Computed values

the study of a defect (r2SCAN, against HSE06's band edges) gives As on the Se site in Mg2TeSe in #122 an E_form (mid-gap Fermi level, growth conditions favoring the defect) of 0.88 eV.